DFT results

HSE12+SOC gives hexagonal YMoC2 in P63/mmc, hexagonal (lattice fixed to that of ScMoC2) a computed band gap of 0.00 eV. GW (G0W0@r2SCAN) gives trigonal Ca2Bi2Se5 in P-3m1, trigonal a computed band gap of 1.62 eV.